Simulation summary

crystal & symmetry & case & functional & result \\
\hline
CuAlW2O8 & P-3m1 & - & DFT (PBEsol) & volume 12.8 Å³ per atom \\
AlNbO4 & P2/c & -1% biaxial strain in the (100) plane & DFT-LDA & energy relative to the unstrained cell 1.367 meV/atom; mean in-plane stress, positive in tension -1.755 GPa \\
PrMoO$_{4}$Br & P$\bar{1}$ & - & r2SCAN meta-GGA & distance to the next valence band 0.49 eV \\
YAl3N4 & Cm & Al on Y's site & DD-RSH-CAM & emission width at 300 K (electron capture at charge +1) 0.66 eV \\